DFT-PBE run on GaAlP2 (P3m1, no. 156) finished: conventional cell volume = 166.8 Å³, number of formula units Z = 2
DFT-PBE run on L10 TiGa finished: conventional cell volume (2 atoms) = 31.50 Å³
DFT (r2SCAN) run on LaCuPb (P63mc, no. 186) finished: conventional cell volume (Z = 2) = 152.8 Å³
bond-order (force field) run on zinc-blende ZnTe finished: conventional cell volume = 219.1 Å³, number of formula units Z = 4, volume per atom = 27.39 Å³
r2SCAN+rVV10 run on KNaSe2 (P-421m, no. 113) finished: conventional cell volume = 267.1 Å³, number of atoms in the cell = 8
DFT (r2SCAN) run on V6CoAl (Pm-3) finished: conventional cell volume = 103.2 Å³, number of formula units Z = 1
CHGNet 0.3.0 (machine-learned potential) run on alpha-Ti (P63/mmc) finished: conventional cell volume (2 atoms) = 34.87 Å³
DFT (r2SCAN) run on bismuth tungstate (C2/c, no. 15) finished: conventional cell volume = 1067 Å³, number of formula units Z = 8
PET-MAD-S 1.6 (machine-learned potential) run on Zn2HgSTe2 (P3m1, no. 156) finished: conventional cell volume = 166.1 Å³, number of atoms in the cell = 6, volume per atom = 27.69 Å³
DFT (r2SCAN) run on TiCoGe (P-6m2) finished: conventional cell volume = 40.82 Å³, number of formula units Z = 1
DFT (r2SCAN) run on SrMo2O6 (P4/mmm, no. 123) finished: conventional cell volume (Z = 1) = 116.8 Å³, volume per atom = 12.98 Å³
r2SCAN+rVV10 run on CsCrVCl6 (P3m1, no. 156) finished: conventional cell volume = 257.3 Å³, number of atoms in the cell = 9, volume per atom = 28.59 Å³
r2SCAN+rVV10 run on Rb3CrMn2As3 (Cmme) finished: conventional cell volume (36 atoms) = 940.3 Å³
DFT-PBEsol run on Hf3WO8 (Pmmm, no. 47) finished: conventional cell volume (Z = 1) = 124.4 Å³
r2SCAN+D3(BJ) run on barium carbonate (C2/m, no. 12) finished: conventional cell volume = 309.6 Å³, number of atoms in the cell = 20
r2SCAN+rVV10 run on CsBrCl4 (P-1, no. 2) finished: conventional cell volume (12 atoms) = 372.2 Å³
DFT-PBEsol run on RuPd2Ni3Si3 (Amm2) finished: conventional cell volume = 218.9 Å³, number of formula units Z = 2, volume per atom = 12.16 Å³
PET-MAD-S 1.6+D3(BJ) (machine-learned potential) run on fluorite-type strontium chloride finished: conventional cell volume (Z = 4) = 335.9 Å³
DFT (r2SCAN) run on LaIrSiN (P4/nmm) finished: conventional cell volume = 133.0 Å³, number of atoms in the cell = 8
DFT-PBE run on KCrOF2 (Pmma) finished: conventional cell volume (Z = 2) = 127.0 Å³
r2SCAN+rVV10 run on PbBi2Se4 (R-3m, no. 166) finished: conventional cell volume (hexagonal axes) = 608.8 Å³, number of formula units Z = 3, volume per atom = 28.99 Å³
SevenNet-0 (machine-learned potential) run on HfZrTi2O8 (I-4, no. 82) finished: conventional cell volume = 261.2 Å³, number of formula units Z = 2, volume per atom = 10.88 Å³
r2SCAN+rVV10 run on ScAsO3 (R-3, no. 148) finished: conventional cell volume (hexagonal axes, 30 atoms) = 432.0 Å³, volume per atom = 14.40 Å³
vdW-DF-cx run on LiYTe2 (P4/mmm) finished: conventional cell volume = 111.4 Å³, number of atoms in the cell = 4, volume per atom = 27.84 Å³
AM05 run on Zr6Ga2P (P-62m, no. 189) finished: conventional cell volume (9 atoms) = 174.8 Å³
r2SCAN+rVV10 run on YSe5 (Cmcm, no. 63) finished: conventional cell volume (24 atoms) = 658.3 Å³, volume per atom = 27.43 Å³
DFT (r2SCAN) run on Ti3MoC3N (R3m, no. 160) finished: conventional cell volume (hexagonal axes, 24 atoms) = 239.9 Å³
PET-OMat-S (machine-learned potential) run on CePd2Al3In5 (Cm, no. 8) finished: conventional cell volume (22 atoms) = 476.7 Å³
DFT (r2SCAN) run on κ-Zr9Mo4S finished: conventional cell volume = 570.9 Å³, number of formula units Z = 2, volume per atom = 20.39 Å³
DFT (r2SCAN) run on C14 Laves phase Na2Ba (P63/mmc) finished: conventional cell volume = 565.4 Å³, number of formula units Z = 4
hybrid DFT (HSE06) run on NaTlO2 (R-3m, no. 166) finished: conventional cell volume (hexagonal axes, Z = 3) = 160.6 Å³, volume per atom = 13.38 Å³
DFT-PBEsol run on Be2BVO6 (R3, no. 146) finished: conventional cell volume (hexagonal axes, 30 atoms) = 262.0 Å³